DFT results

[r2SCAN+U] monoclinic O₆RuV₂ in No. 14 (remark: the magnetic order is undecided): magnetic moment per formula unit = 2.00 μB
[HSE06] MnPd4Cu3Ni in Fmm2 (remark: another spin order may be lower): magnetic moment per formula unit = 5.63 μB